Q: What does DFT-r2SCAN give for AlPd2Sr2 in #15?
A: The V_zz(Sr) is -6.17 ×10²¹ V/m², the EFG asymmetry parameter η at the Sr site is 0.99, the magnitude of C_Q(Sr) is 45.5 MHz, the max. NQR freq. (Sr) is 6.94 MHz, the V_zz(Pd) is 10.1 ×10²¹ V/m² and the EFG asymmetry parameter η at the Pd site is 0.93.

Task: estimate the r2SCAN with spin–orbit coupling result for Cr3GeC2 in P63/mmc.
Answer: anisotropy constant K -0.64 MJ/m³, magnetocrystalline anisotropy energy -0.087 meV per magnetic atom and net spin magnetization 0.38 T

Task: estimate the r2SCAN+rVV10 result for NpO6Y2 in #71.
Answer: enthalpy of formation -3.61 eV atom⁻¹

Q: What does r2SCAN+rVV10 give for ZrSi(111) [Cmcm] grown on RbSmSe2(10-14) [R-3m] (remark: this method failed a lab check: work of separation)?
A: The interfacial work of separation is 0.955 J/m^2.

Q: What does r2SCAN+rVV10 give for InSe(0001) [P63/mmc] grown on InP(111)B [F-43m]?
A: The interfacial work of separation is 0.35 J/m^2, the smallest cross-interface atomic separation is 2.68 Å and the potential step due to the interface dipole is -0.27 eV.

Task: estimate the DFT-r2SCAN result for Ni2PdPtV2 in #25 ((100) biaxial strain, ε_∥ = -1.5%, ε_⊥ = 0) (remark: without LO-TO splitting).
Answer: top zone-centre optical mode 291 cm-1

Task: estimate the CAM-B3LYP result for AsCd2I in #122.
Answer: wavenumber of the lowest-lying optical phonon at the Brillouin zone centre (negative if imaginary) 28.32 cm-1

Task: estimate the DFT-r2SCAN result for CaCl8Na6 in #225.
Answer: shear modulus μ 14.1 GPa, modulus of elasticity 34.9 GPa, Poisson's coefficient ν 0.24, mass density 2.14 g/cc, K 22.2 GPa and universal anisotropic index 0.17